First-principles data

According to r2SCAN, tri-α-PbO2-type zinc tantalate has a thermal expansion coefficient along the a axis at 300 K of 6.0 ×10⁻⁶ K⁻¹, a linear thermal expansion coefficient α_b at 300 K of 4.9 ×10⁻⁶ K⁻¹ and a linear thermal expansion coefficient along the c axis at 300 K of 7.3 ×10⁻⁶ K⁻¹.